MnOF (P4_12_12) was studied in HSE06 (remark: not the ground state), where its net moment equals 4.00 μB/formula unit.

Within r2SCAN, Cs2Hg3Te2O10 (P-1) is found to have a net moment of 0.00 μB/formula unit.

Within r2SCAN, TlPd2O3 (R-3m) is found to have a net moment of 0.00 μB/formula unit.

vanadium aluminum oxide (VAl3O6) (R3) was studied in r2SCAN (remark: other calculations of this phase find no net moment), where its net moment equals 2.0 μB/formula unit.

Within r2SCAN, Cr2TaNbC4 (P2/m) (remark: another spin order may be lower) is found to have a net moment of 4.58 μB/formula unit.

Within HSE06, CdSb2S4 (C2/m) is found to have a net moment of 0.00 μB/formula unit.

Within r2SCAN+U, ZnMoF6 (C2/m) is found to have a net moment of 2.0 μB/formula unit.

Within r2SCAN+rVV10, cesium cerium fluoride (Cs2CeF6) (C2/c) is found to have a net moment of 0.00 μB/formula unit.

Within BEEF-vdW, the Fe-Sn compound Fe5Sn3 (Cmmm) (remark: another spin order may be lower) is found to have a net moment of 9.63 μB/formula unit.

the Ni-Zn compound Ni3Zn (P6_3/mmc) was studied in r2SCAN, where its net moment equals 1.50 μB/formula unit.

calcium titanium fluoride (CaTiF5) (C2/c) was studied in PBEsol, where its net moment equals 1.00 μB/formula unit.

lithium manganese oxide (Li6Mn2O7) (P-1) was studied in r2SCAN+U, where its net moment equals 0.00 μB/formula unit.

HfCuSi2 (P4/nmm) was studied in r2SCAN, where its net moment equals 0.00 μB/formula unit.

ZnMnAs (P4/nmm) was studied in BLYP, where its net moment equals 0.00 μB/formula unit.

calcium magnesium zinc phosphide (CaMg3Zn2P4) (P-3m1) was studied in r2SCAN, where its net moment equals 0.00 μB/formula unit.

Within r2SCAN, gallium aluminum oxide (GaAlO2) (R-3m) is found to have a net moment of 0.00 μB/formula unit.

Within r2SCAN, ZrGe2N4 (R-3m) is found to have a net moment of 0.00 μB/formula unit.

barium strontium neptunium sulfide (Ba2SrNpS6) (P2_1/c) was studied in r2SCAN+rVV10, where its net moment equals 0.00 μB/formula unit.

calcium lutetium oxide (CaLu2O4) (Pnma) was studied in r2SCAN, where its net moment equals 0.00 μB/formula unit.

Cs4SBr2 (I4_1/amd) was studied in r2SCAN+rVV10, where its net moment equals 0.00 μB/formula unit.

AgSbSiO5 (C2/c) was studied in r2SCAN, where its net moment equals 0.00 μB/formula unit.

Within r2SCAN, SrCdSbAs (Pnma) is found to have a net moment of 0.00 μB/formula unit.

Within r2SCAN, lithium yttrium iodide (Li3YI6) (C2) is found to have a net moment of 0.00 μB/formula unit.

bismuth antimonide (Bi3Sb) (R-3m) was studied in r2SCAN+rVV10, where its net moment equals 0.00 μB/formula unit.